[HSE06] Pb3Hf2TiO9 (P3m1): unit cell volume (Z = 1) = 205.3 Å³, volume per atom = 13.69 Å³
[mBEEF] Al2ScLuO6 (R3) (remark: doubtful: the cell isn't fully relaxed): unit cell volume (hexagonal axes, 30 atoms) = 301.9 Å³
[r2SCAN] double perovskite IrMgLa2O6: unit cell volume = 248.8 Å³, number of atoms in the cell = 20, volume per atom = 12.44 Å³
[mBEEF] SnGaLiS4 (I-4): unit cell volume (Z = 2) = 335.6 Å³, volume per atom = 23.97 Å³